Computed values

Crystal  Theory  Single-axis rms displacement u_rms (La, 298 K) [Å]  Single-axis rms displacement u_rms (Cu, 298 K) [Å]  Single-axis rms displacement u_rms (Sn, 298 K) [Å]  Single-axis rms displacement u_rms (O, 298 K) [Å]
layered double perovskite CuLa2O6Sn  DFT-r2SCAN  0.076  0.074  0.058  0.087